Calculated properties

r2SCAN with spin–orbit coupling gives Li₄RhH₅ in I4/mmm (remark: The undoped crystal's own electrons and holes change the coefficient by 10 μV/K or more up to 10²¹ per cm³ at 300 K, up to 10²¹ at 600 K and up to 10²¹ at 900 K, and the second set's often at heavier doping and lower temperature too. Those values, of which some even have their sign reversed, hang on the overlap, and on giving electrons and holes the same relaxation time. r2SCAN can close a real gap) an undoped Seebeck coefficient at room temperature of -1 μV K⁻¹, an undoped Seebeck coefficient at 600 K of -1 μV K⁻¹ and an undoped Seebeck coefficient at 900 K of -2 μV K⁻¹.
DFT-r2SCAN gives Cu₃Te₂ in P4̄2₁m a DOS at the Fermi level (SOC included) of 0.72 per eV per atom.